DFT results

r2SCAN+D3 gives spinel CoCr$_2$O$_4$ (No. 227) (remark: D3 may have made this false) a magnetic moment per formula unit of 3.00 μB.
rVV10 gives Mn5Si2Al (I4/mmm) (remark: another spin order may be lower) a net magnetic moment of 5.56 μB/formula unit.
r²SCAN gives SrHfPtAu$_2$ (No. 156) a total magnetic moment of 0.00 μB per formula unit.
r²SCAN gives BaZnSnSe$_4$ (No. 23) a total spin moment of 0.00 μB/formula unit.
r²SCAN gives MoFeGa$_4$ (No. 22) a total magnetic moment of 2.00 μB/formula unit.
LDA gives Fe$_3$Al (No. 225) a total magnetic moment per formula unit of 5.78 μB.
r²SCAN predicts that Fe$_2$MnSn (No. 63) has a total magnetic moment of 8.65 μB per formula unit.
PBEsol predicts that Ru$_3$Co$_4$Sn$_2$ (No. 164) (remark: not the ground state) has a net moment of 2.97 μB/formula unit.
r2SCAN+rVV10 predicts that SrBi$_2$ (No. 12) has a total magnetic moment per formula unit of 0.00 μB.
r²SCAN gives KFe12Sn6 (P-31m) a magnetic moment of 31.10 μB per formula unit.
r2SCAN+U gives CaMnSi2O6 (C2/c) a net moment per formula unit of 0.00 μB.
revPBE gives NaCrO$_2$ (No. 12) a net magnetisation per formula unit of 0.00 μB.
r2SCAN+rVV10 predicts that BeSnN$_2$ (No. 33) has a magnetic moment of 0.00 μB per formula unit.
r²SCAN gives SmRh (Pm-3m) (remark: other calculations of this phase find no net moment) a total magnetic moment per formula unit of 5.32 μB.
PBEsol predicts that Co$_3$Ni (No. 187) has a total spin moment per formula unit of 5.41 μB.
r2SCAN+rVV10 gives Rh2RuTe6 (Pbca) a net moment of 0.00 μB/formula unit.
r2SCAN+rVV10 predicts that Mg$_4$TeSe$_3$ (No. 160) has a total magnetic moment of 0.00 μB per formula unit.
PBE+U gives Eu3AlSb3 (Cmce) (remark: another spin order may be lower) a magnetic moment of 21.0 μB per formula unit.
HSEsol predicts that double half-Heusler Ti$_2$FeNiSb$_2$ (No. 122) has a net magnetic moment of 0.00 μB per formula unit.
r2SCAN+rVV10 predicts that TlSbSe$_2$ (No. 2) has a total magnetic moment per formula unit of 0.00 μB.
r²SCAN predicts that Co$_2$PtNi$_2$ (No. 12) has a total spin moment of 5.61 μB per formula unit.
r2SCAN+rVV10 predicts that Cs$_3$Pt$_2$Ge$_2$Br (No. 59) has a magnetic moment of 0.00 μB/formula unit.
HSEsol gives VSn$_4$Se$_{10}$ (No. 164) (remark: another spin order may be lower) a net magnetisation per formula unit of 1.32 μB.
r²SCAN gives Mn$_3$Ge$_2$ (No. 166) a total magnetic moment per formula unit of 0.00 μB.